Computed values

- R-3m Bi2Te3(0001) on P-3m1 Cs2PtC2(10-10): r²SCAN+rVV10 W_sep 0.36 J m-2, minimum atom–atom distance between film and substrate 3.81 angstrom
- Ho2CdGe2 (P4/mbm): r2SCAN meta-GGA 4p-projected electron count per Ge site in the occupied bands 3.2, occupied Ge 4p band center relative to the Fermi level -2.96 eV
- ErFe2Si2 (#139), (103)-oriented surface, Fe termination above Si: r2SCAN meta-GGA (remark: 4f moments left out) sphere-integrated magnetic moment of the topmost iron atoms 2.53 μ_B
- Ir6MgTa5 (#71): r2SCAN meta-GGA unscreened plasma frequency 2.95 eV, RMS Fermi velocity 4.24 ×10⁵ m/s, resistivity–mean free path product (ρλ) 26.2 ×10⁻¹⁶ Ω m², ω_p,min 1.67 eV, maximum Drude plasma frequency 3.72 eV, ρ_0λ along the best axis 17.0 ×10⁻¹⁶ Ω m²